DFT results

triclinic NaTe [P-1, triclinic] by r2SCAN meta-GGA => unit cell volume 141.7 Å³, number of atoms in the cell 4
rhombohedral SrLa<sub>2</sub>HfO<sub>6</sub> [R-3, rhombohedral] by SevenNet-l3i5 (machine-learned potential) => unit cell volume (hexagonal axes, Z = 3) 488.0 Å³
orthorhombic SrLuCuSe<sub>3</sub> [Cmcm, orthorhombic] by HSE06 hybrid DFT => unit-cell volume (Z = 4) 575.5 Å³, volume per atom 23.98 Å³
orthorhombic AsGaAlSb<sub>3</sub> [Imm2, orthorhombic] by PW91 => volume of the conventional unit cell 376.2 Å³, number of formula units Z 2, volume per atom 31.35 Å³
monoclinic Y<sub>2</sub>BiSbTe<sub>6</sub> [Pm, monoclinic] by SevenNet-0 (machine-learned potential) => volume of the conventional unit cell (Z = 1) 333.2 Å³, volume per atom 33.32 Å³
monoclinic magnesium metagermanate (MgGeO<sub>3</sub>) [P2<sub>1</sub>/m, monoclinic] by SevenNet-0+D3(BJ) (machine-learned potential) => volume of the conventional unit cell 121.3 Å³, number of atoms in the cell 10, volume per atom 12.13 Å³
Pb4SSe2Te [Pmmm] by DFT (PBEsol) => conventional cell volume 231.5 Å³, number of formula units Z 1
monoclinic PtCO<sub>3</sub> [P2<sub>1</sub>/m, monoclinic] by HSE06+D3 => volume of the conventional unit cell (10 atoms) 121.4 Å³
monoclinic HgC<sub>4</sub>N<sub>2</sub>H<sub>14</sub>Cl<sub>4</sub> [P2<sub>1</sub>/c, monoclinic] by r2SCAN+D4 => unit cell volume (Z = 2) 544.0 Å³, volume per atom 10.88 Å³
orthorhombic Mo<sub>2</sub>O<sub>3</sub>S<sub>3</sub> [Cmm2, orthorhombic] by r2SCAN+rVV10 => conventional cell volume 350.4 Å³, number of atoms in the cell 16
monoclinic YAgAl [C2/m, monoclinic] by HSE06 hybrid DFT => cell volume V 260.6 Å³, number of formula units Z 4, volume per atom 21.72 Å³
Ti2AlB2 [P-6m2] by r2SCAN meta-GGA => unit cell volume (5 atoms) 60.00 Å³, volume per atom 12.00 Å³
cubic Pb<sub>3</sub>Se<sub>4</sub> [Pm-3m, cubic] by r2SCAN+rVV10 => unit-cell volume (7 atoms) 206.2 Å³, volume per atom 29.46 Å³
orthorhombic Ag<sub>2</sub>InSb [Pmma, orthorhombic] by DFT-LDA => unit cell volume 176.9 Å³, number of formula units Z 2, volume per atom 22.11 Å³
triclinic Li<sub>2</sub>NiW<sub>2</sub>O<sub>8</sub> [P-1, triclinic] by DFT (PBE) => volume of the conventional unit cell 137.7 Å³, number of atoms in the cell 13, volume per atom 10.60 Å³
tetragonal Ti<sub>2</sub>GaAl [P4/mmm, tetragonal] by r2SCAN meta-GGA => cell volume V (4 atoms) 63.10 Å³, volume per atom 15.77 Å³
orthorhombic InAsS<sub>3</sub> [Immm, orthorhombic] by HSE06 hybrid DFT => cell volume V (Z = 4) 551.2 Å³
orthorhombic silver aluminium diselenide (AgAlSe<sub>2</sub>) [P2<sub>1</sub>2<sub>1</sub>2<sub>1</sub>, orthorhombic] by r2SCAN+rVV10 => unit-cell volume (Z = 20) 1954 Å³
trigonal MgAl<sub>2</sub>Si<sub>2</sub> [P-3m1, trigonal] by r2SCAN-L => unit cell volume 93.93 Å³, number of formula units Z 1, volume per atom 18.79 Å³
ScOF [Pmmn] by HSE06+D3 => unit cell volume 71.76 Å³, number of atoms in the cell 6
Li7Mn4IrO12 [C2] by DFT (PBEsol) => cell volume 414.0 Å³, number of atoms in the cell 48, volume per atom 8.624 Å³
HfMo2NbN4 [Pmm2] by DFT-LDA => unit cell volume (Z = 1) 81.04 Å³
cubic Cs<sub>2</sub>HgTe [Fm-3m, cubic] by r2SCAN meta-GGA => volume of the conventional unit cell (Z = 4) 730.3 Å³
tetragonal caesium calcium chloride (CsCaCl<sub>3</sub>) [P4/mbm, tetragonal] by MS1 => volume of the unit cell 327.2 Å³, number of formula units Z 2, volume per atom 32.72 Å³
hexagonal ScHBrCl [P-6m2, hexagonal] by r2SCAN+rVV10 => volume of the unit cell (8 atoms) 144.0 Å³
orthorhombic WMo<sub>2</sub>Ge<sub>6</sub> [Fmmm, orthorhombic] by r2SCAN meta-GGA => cell volume (36 atoms) 541.9 Å³
trigonal Sn<sub>5</sub>Ge<sub>3</sub>C<sub>4</sub> [P3m1, trigonal] by MACE-MPA-0 (machine-learned potential) => unit cell volume 232.8 Å³, number of atoms in the cell 12, volume per atom 19.40 Å³
NaCl-type hafnium(IV) carbide by revPBE+D3 => unit-cell volume 98.08 Å³, number of atoms in the cell 8
tetragonal CoAlGe [P4/nmm, tetragonal] by SevenNet-l3i5 (machine-learned potential) => unit cell volume (6 atoms) 86.18 Å³
β-plumbic oxide [P4<sub>2</sub>/mnm, tetragonal] by r2SCAN meta-GGA => volume of the unit cell 84.60 Å³, number of formula units Z 2
Ta3Mo2C4 [R-3m] by r2SCAN+rVV10 => unit cell volume (hexagonal axes) 310.5 Å³, number of formula units Z 3
tetragonal AlIn<sub>2</sub>P<sub>2</sub>As [I-4m2, tetragonal] by DFT (PBE) => cell volume V (Z = 2) 303.2 Å³, volume per atom 25.27 Å³